We ran r2SCAN+rVV10 on In5As4P (space group I-4) and found that its net spin moment is 0.00 μB/atom.

When AlSb (space group F-43m) (+1.5% biaxial strain in the (110) plane) is calculated with r2SCAN, the calculated density is 4.102 g cm⁻³, the nearest-neighbor distance averaged over all atoms is 2.685 angstrom, the d_min(Sb–first shell) is 2.685 angstrom, the longest Sb–X distance (X = first-shell neighbor) is 2.704 angstrom and the perpendicular strain ε_⊥ along the (110) normal is -0.835 %. In the lab, unstrained AlSb (F-43m) shows a density of 4.26 g/cm³ (300 K).

When conduction electrons in layered CoLiO₂ is calculated with HSE06 + SOC, the S (600 K, doping 1e+18 cm⁻³) is -815 uV/K, the S (600 K, doping 1e+19 cm⁻³) is -617 uV/K, the S (600 K, doping 1e+20 cm⁻³) is -419 uV/K and the S (600 K, doping 1e+21 cm⁻³) is -228 uV/K.

When tetragonal Au₄ScCa (space group P4/mmm, tetragonal) is calculated with PBEsol, the D(E) averaged from about 0.4 eV below to about 0.4 eV above E_F is 0.444 states/eV per atom.

We ran r2SCAN + SOC on orthorhombic Bi₂MgSrBa (space group Cmc2₁, orthorhombic) (remark: The undoped crystal's own electrons and holes change the coefficient by 10 μV/K or more up to 10¹⁹ per cm³ at 600 K and up to 10¹⁹ at 900 K, and the second set's often at heavier doping and lower temperature too. Those values, of which some even have their sign reversed, hang on the gap, and on giving electrons and holes the same relaxation time. r2SCAN usually makes a gap too narrow. HSE06 gives these bands a gap of 0.32 eV) and found that its thermopower S (undoped, c direction, 300 K) is 386 uV/K, its thermopower S (undoped, c direction, 600 K) is 198 uV/K and its thermopower S (undoped, c direction, 900 K) is 134 uV/K.

When Sr2Zn3InGa4 (space group P-4m2) is calculated with r2SCAN, the real permittivity ε′ at 633 nm is 1.2 and the absorptive part ε_2 of the complex permittivity for 633 nm light is 20.

When tetragonal Cu₄Ti₃Co (space group P4mm, tetragonal) (shear strain of +5.4% between the [110] and [001] directions) is calculated with LDA, the D(E) averaged from about 0.2 eV below to about 0.2 eV above E_F is 1.053 states/eV per atom.

We ran PBEsol on a Hf substitutional on Ti (Hf_Ti) (site 1 of 2) in tetragonal NbTaTi₂C₄ (space group P4mm, tetragonal) (1 in every 8 substituted) and found that its ΔE_sub is 0.13 eV.

We ran r2SCAN on KZr2F8 (space group C2/m) and found that its d(log moment)/d(log volume) is 0.07 and its bulk modulus is 83.3 GPa.

When cubic SrVO3 (space group Pm-3m) is calculated with r2SCAN, the net spin moment is 0.20 μB/atom.

When Hf2VC (space group P63/mmc) is calculated with r2SCAN, the D(E) averaged from about 0.2 eV below to about 0.2 eV above E_F is 0.792 states/eV per atom, the spin polarization near E_F is 21.99 % and the maximum spin magnetic moment on a single atom is 1.852 μ_B.

When tetragonal Mn₅GeB₂ (space group I4/mcm, tetragonal) is calculated with r2SCAN, the maximum atomic magnetic moment μ_max is 2.65 μ_B, the magnetization is 1.44 T, the absolute DOS spin polarization at E_F is 25 % and the min(E_non-FM) − E_FM is 39 meV per magnetic atom.

We ran PBEsol on monoclinic Sn₄HgCd₃S₄ (space group Cm, monoclinic) (remark: without LO-TO splitting) and found that its highest optical phonon frequency at Γ is 245 cm^-1.

When a Li substitutional on Mg (Li_Mg) in monoclinic CdMg₂Se₃ (space group Cc, monoclinic) (on the 4a site, fractional coordinates 0, 0.08, 0) is calculated with r2SCAN+rVV10 with HSE06 band edges, the ZPL of the conduction-band-to-defect transition (initial charge state 0) is 2.13 eV, the Franck–Condon relaxation energy on electron trapping by the 0 charge state is 0.64 eV, the average phonon energy for electron capture in charge state 0 is 25 meV, the lower bound on the Huang–Rhys factor S for electron capture in charge state 0 is 25.6, the classical barrier for nonradiative electron capture in the 0 charge state is 0.86 eV and the free-to-bound emission peak (radiative electron capture, initial q = 0) is 1.49 eV.

When P on N's site in wurtzite AlN (space group P63mc) is calculated with HSE06 (remark: further charges may be stable), the ZPL of the conduction-band-to-defect transition (initial charge state +1) is 4.65 eV, the Franck–Condon relaxation energy on electron trapping by the +1 charge state is 0.72 eV, the average phonon energy for electron capture in charge state +1 is 73 meV, the lower bound on the Huang–Rhys factor S for electron capture in charge state +1 is 9.9, the classical barrier for nonradiative electron capture in the +1 charge state is 5.32 eV and the free-to-bound emission peak (radiative electron capture, initial q = +1) is 3.92 eV.

We ran r2SCAN on orthorhombic HfY₂S₅ (space group Pnma, orthorhombic) and found that its root-mean-square displacement of Y along one axis at 298 K is 0.081 angstrom, its root-mean-square displacement of Hf along one axis at 298 K is 0.072 angstrom and its root-mean-square displacement of S along one axis at 298 K is 0.080 angstrom.

We ran r2SCAN+rVV10 on monoclinic C₁₈H₁₄O₄S₃ (space group P2₁, monoclinic) and found that its E_hull is 277 meV per atom, its crystal binding energy relative to isolated atoms is 5.03 eV atom⁻¹ and its calculated density is 1.61 g cm⁻³.

When hexagonal IrMn₃Nb₂ (space group P6₃/mmc, hexagonal) is calculated with r2SCAN, the d(log moment)/d(log volume) is 1.44 and the bulk modulus is 163 GPa.

When monoclinic Zr₅MgP₆ (space group C2/m, monoclinic) is calculated with r2SCAN, the NN Mg–P separation is 2.62 angstrom and the NN Zr–P separation is 2.63 angstrom.

We ran r2SCAN+U shifted to the HSE06 gap on Fe(NH3)2PO4 (space group Pnma) and found that its long-wavelength limit of the optical refractive index n_∞ is 1.70, its high-frequency relative permittivity is 2.89, its n at 589 nm is 1.74, its optical birefringence (λ → ∞) is 0.044, its Δn at 589 nm is 0.059 and its Abbe number (ν_d) is 25.

When orthorhombic CuBiSe₂ (space group Pnma, orthorhombic) is calculated with r2SCAN + SOC (remark: The undoped crystal's own electrons and holes change the coefficient by 10 μV/K or more up to 10¹⁹ per cm³ at 600 K and up to 10²⁰ at 900 K, and the second set's often at heavier doping and lower temperature too. Those values, of which some even have their sign reversed, hang on the gap, and on giving electrons and holes the same relaxation time. r2SCAN usually makes a gap too narrow), the intrinsic σ/τ along c at room temperature is 0.0018 ×10¹⁸ per Ω m s, the intrinsic σ/τ along c at 600 K is 0.17 ×10¹⁸ per Ω m s and the intrinsic σ/τ along c at 900 K is 0.92 ×10¹⁸ per Ω m s.

When BaMgAlSn2 (space group I-4m2) is calculated with r2SCAN, the tin electric field gradient (V_zz) is -18.1 ×10²¹ V/m² and the EFG asymmetry parameter η at the Sn site is 0.68.

We ran r2SCAN on trigonal GaHg₃Er₂ (space group P3m1, trigonal) and found that its V/N is 22.8 A^3/atom.

We ran HSE06 on Li2SrVCl6 (space group R3) and found that its calculated band-gap energy is 4.46 eV.

We ran r2SCAN + SOC on Ac2TeS2 (space group P-3m1) and found that its spin splitting ΔE_VB is 0.00 meV, its VB spin-splitting coefficient α is 0.00 eV Å, its spin-orbit-induced spin splitting in the conduction band is 0.00 meV and its spin-splitting parameter α of the conduction band is 0.00 eV Å.

When BaSrRu2O8 (space group R-3) is calculated with r2SCAN (remark: has imaginary modes), the largest imaginary phonon frequency is -34 cm^-1 and the max. phonon frequency is 851 cm^-1.

When trigonal In₆P₃BiSb₂ (space group P3m1, trigonal) is calculated with PBEsol, the frequency of the lowest Γ-point optical mode (negative values denote imaginary frequencies) is 19.25 cm^-1.

We ran HSE06 on Ca4FeO5 (space group C2/m) and found that its max abs(m) in Fe atomic spheres is 3.48 μ_B.

We ran r2SCAN+rVV10 with HSE06 band edges on a N substitutional on S (N_S) in orpiment (As₂S₃) (Wyckoff site 4e at 0.39, 0.62, 0.9, growth conditions giving the lowest defect formation energy) and found that its E_form (E_F at midgap) is 2.47 eV.

We ran r2SCAN+rVV10 on Ag2InGaSe4 (space group I-4) and found that its elastic constant C11 is 71.6 GPa, its elastic constant C12 is 51.8 GPa, its elastic constant C13 is 50.0 GPa, its elastic constant C33 is 62.7 GPa, its elastic constant C44 is 15.5 GPa and its elastic constant C66 is 22.6 GPa.

We ran PBEsol on monoclinic Sn₂RhLa (space group C2/m, monoclinic) and found that its D(E) averaged from about 0.4 eV below to about 0.4 eV above E_F is 0.497 states/eV per atom.

When tetragonal RuMo₂Ti₂ (space group I4/mmm, tetragonal) (uniaxially strained by +2.4% along [100], zero transverse strain) is calculated with r2SCAN, the D(E) averaged from about 0.2 eV below to about 0.2 eV above E_F is 0.495 states/eV per atom, the total energy per atom referenced to zero strain is 10.17 meV per atom and the longitudinal stress in uniaxial tension (+) or compression (−) is 9.465 GPa.